First-principles data

- Sr2CrTaO6 (strontium chromium tantalum oxide) [I4/m]: r²SCAN (remark: not the ground state) magnetic moment 0.30 μB per atom
- BaNiN3 (barium nickel nitride) [C2/m]: r2SCAN with spin–orbit coupling (remark: The undoped crystal's own electrons and holes change the coefficient by 10 μV/K or more up to 10¹⁹ per cm³ at 600 K and up to 10²⁰ at 900 K, and the second set's often at heavier doping and lower temperature too. Those values, of which some even have their sign reversed, hang on the gap, and on giving electrons and holes the same relaxation time. r2SCAN usually makes a gap too narrow. HSE06 gives these bands a gap of 1.66 eV; The holes are so heavy that they may hop rather than move in bands, which the calculation assumes) Seebeck coeff. (intrinsic, 3rd most conductive direction, 300 K) -771 μV/K, Seebeck coeff. (intrinsic, 3rd most conductive direction, 600 K) -369 μV/K, Seebeck coeff. (intrinsic, 3rd most conductive direction, 900 K) -139 μV/K